Simulation summary

Formula	Space group	Theory	Unit-cell volume (hexagonal axes) [Å³]	Number of atoms in the cell	Volume per atom [Å³]
rhombohedral HfMnO₃	No. 148	r2SCANh	363.0	30	12.10